DFT results

formula	space group	method	remark	result
LaMnFeCrN4	P1	r2SCAN	-	total magnetic moment 0.29 μB per formula unit
Cr5O2(PO4)2	P-1	r²SCAN+U	-	net magnetic moment per formula unit 0.00 μB
Ni3CuAs2Se2	P-3m1	r2SCAN	-	net moment 0.00 μB/formula unit
NiPdPtGa	Pmmm	r2SCAN	-	magnetic moment per formula unit 0.9 μB
CrOF2	C2/c	PBEsol	-	net magnetic moment 2.0 μB/formula unit
NaBaVF6	P312	r2SCAN	-	net moment per formula unit 2.00 μB
NaSrHfTaO6	P21	HSE06	-	net magnetic moment 0.00 μB/formula unit
KBiF6 (potassium bismuth fluoride)	R-3m	r2SCAN	-	magnetic moment 0.00 μB per formula unit
Li2MgZrO4 (lithium magnesium zirconium oxide)	I-4m2	HSE06	-	total magnetic moment 0.00 μB per formula unit
CsKO	C2/m	vdW-DF3-opt2	-	net magnetic moment per formula unit 0.00 μB
Li3NpGe2Se6	C2/m	r2SCAN	-	net moment 0.00 μB/formula unit
Ag2PuCl6 (silver plutonium chloride)	C2/m	r2SCAN	another spin order may be lower	magnetic moment 4.00 μB/formula unit
CeYPaO6 (cerium yttrium protactinium oxide)	Imm2	r2SCAN	-	magnetic moment 0.00 μB per formula unit
Si7C8P	F-43m	r2SCAN	-	net magnetic moment 0.00 μB per formula unit
ZnBe2Te3 (zinc beryllium telluride)	Cc	r²SCAN+rVV10	-	net moment 0.00 μB per formula unit
ScCrFeCoO6	R3	r2SCAN	another spin order may be lower	magnetic moment per formula unit 8.0 μB